| Formula | Symmetry | Functional | abs. cross section per particle volume (small sphere in water, 400–700 nm) [μm²/μm³] | abs. cross section per particle volume (small sphere in water, 700–1350 nm) [μm²/μm³] |
|---|---|---|---|---|
| InTiPd2 | P63/mmc | r²SCAN | 14 | 4.5 |